Task: estimate the DFT-r2SCAN result for a random solid solution of Y0.75Gd0.25TaO4 (C2/c).
Answer: interaction parameter 0.019 eV per shared site, density 7.86 g/cm³ and volume above Vegard's law 0.0 %